Computed values

Sr3Ca3Pt3Ag2Au (C2), -1.2% biaxial strain in the (100) plane by DFT-r2SCAN → longest Ag bond length in the first coordination shell 3.266 Å, strain perpendicular to the (100) plane 0.890 %